First-principles data

Task: estimate the PBE result for rock-salt HfN (Fm-3m).
Answer: volume of the conventional unit cell (8 atoms) 93.86 Å³

Task: estimate the PBEsol result for CaS (P63/mmc).
Answer: volume of the conventional unit cell 109.5 Å³ and number of atoms in the cell 4

Q: What does r2SCAN+D4 give for AgBiAsI (R3m)?
A: The volume of the conventional unit cell (hexagonal axes, Z = 3) is 340.6 Å³.

Task: estimate the rev-vdW-DF2 result for Ga2Te5 (Cmc21).
Answer: volume of the conventional unit cell (28 atoms) 897.9 Å³

Task: estimate the MACE-MPA-0 (machine-learned potential) result for CuIr3TaW (#160).
Answer: volume of the conventional unit cell (hexagonal axes) 272.2 Å³ and number of formula units Z 3

Q: What does PBEsol give for HfZrAg2 (P4mm)?
A: The volume of the conventional unit cell is 76.39 Å³ and the number of atoms in the cell is 4.

Task: estimate the r2SCAN+rVV10 result for C14H6Cl2CuN2O8 (P-1).
Answer: volume of the conventional unit cell (66 atoms) 791.3 Å³

Q: What does PBEsol give for FeNiPd3Zr (#160)?
A: The volume of the conventional unit cell (hexagonal axes) is 269.2 Å³ and the number of formula units Z is 3.

Q: What does r2SCAN+rVV10 give for Ba2Bi3La2 (#166)?
A: The volume of the conventional unit cell (hexagonal axes) is 931.4 Å³, the number of formula units Z is 3 and the volume per atom is 44.35 Å³.

Task: estimate the SevenNet-l3i5 (machine-learned potential) result for AlIn3P4 (#215).
Answer: volume of the conventional unit cell (8 atoms) 200.3 Å³ and volume per atom 25.04 Å³

Task: estimate the r²SCAN result for CNNbTa (#156).
Answer: volume of the conventional unit cell (Z = 1) 44.65 Å³ and volume per atom 11.16 Å³

Q: What does r2SCAN+rVV10 give for Ba2BiInSe5 (Pnma)?
A: The volume of the conventional unit cell is 1125 Å³, the number of formula units Z is 4 and the volume per atom is 31.25 Å³.

Task: estimate the optB86b-vdW result for Cl4PbTi4 (#164).
Answer: volume of the conventional unit cell 187.9 Å³ and number of formula units Z 1

Q: What does PBEsol give for L12 Rh3Sc?
A: The volume of the conventional unit cell (4 atoms) is 58.42 Å³.

Q: What does PBEsol give for CdCl6In2Mn (#146)?
A: The volume of the conventional unit cell (hexagonal axes) is 831.7 Å³, the number of atoms in the cell is 30 and the volume per atom is 27.72 Å³.

Task: estimate the r²SCAN result for MgNScTi2 (#123).
Answer: volume of the conventional unit cell (5 atoms) 78.59 Å³ and volume per atom 15.72 Å³